DFT results

DFT (PBEsol) predicts that Lu₃InC₂F₄ (Cm) has a static permittivity of 22.0.
r²SCAN+U and HSE06 gives MgNiSiO₄ olivine a static permittivity of 7.0. Experiment gives it a static permittivity of 6.61 (olivine, ceramic, microwave frequency, 91.1% dense, Hakki-Coleman resonator).
DFT (PBEsol) gives BeHgSiSe₄ (I4̄) (remark: doubtful) a static permittivity of 12.8.
r²SCAN+U, with HSE06's ε∞ gives AlVO₃ (R3̄) a static permittivity of 16.2.
r2SCAN meta-GGA gives AgGaI₄ (I4̄) (at 3 GPa) a static permittivity of 6.3.
DFT (PBEsol) gives ordered Cs₀.₅K₀.₅MgSb₀.₇₅As₀.₂₅ (I4mm) (remark: doubtful) a static permittivity of 13.1.
DFT (PBEsol) gives ordered Si₀.₅Ge₀.₅Se₂O₆ (P1̄) a static permittivity of 8.2.
r2SCAN meta-GGA predicts that CaPO₃ (P2₁/c) has a static permittivity of 5.8.
DFT (PBEsol) predicts that SrSc₂HfO₆ (P3̄m1) has a static permittivity of 19.2.
r2SCAN meta-GGA gives monoclinic AgSCN a static permittivity of 10.8.
DFT (PBEsol) gives CsMgAgS₂ (Cmme) a static permittivity of 9.9.
r2SCAN meta-GGA gives Ge3P4 (P-43m) a static permittivity of 15.6.
r²SCAN and r²SCAN+rVV10 predicts that Sc₂Te₃ (R3̄) has a static permittivity of 22.9.
r²SCAN and r²SCAN+rVV10 gives AgScP₂Se₆ (P3̄1c) a static permittivity of 11.9.
r²SCAN+U and HSE06 predicts that SrCoF₄ (I4₁/a) has a static permittivity of 11.3.
r2SCAN meta-GGA gives Ca₁₁(CN₂)₂N₆ (P4₂/mnm) a static permittivity of 15.5.
DFT (PBEsol) predicts that Mg2HfTiO6 (R3) has a static permittivity of 21.9.
r2SCAN meta-GGA predicts that Na2PdH6 (Fm-3m) (+3% uniaxial strain along [001]) has a static permittivity of 7.2.
r2SCAN meta-GGA gives ordered KBa₀.₅Sr₀.₅I₃ (R3) (-1% biaxial strain in the (0001) plane) a static permittivity of 5.7.
DFT (PBEsol) predicts that Rb₂SrCd₂S₄ (C2/m) (-1% biaxial strain in the (001) plane) has a static permittivity of 10.3.
DFT (PBEsol) predicts that Cs2AgBiBr6 (Fm-3m) (at 4.5 GPa) has a static permittivity of 11.9.
r²SCAN and r²SCAN+rVV10 gives ordered CdSe₀.₅S₀.₅ (I4̄2d) a static permittivity of 9.4.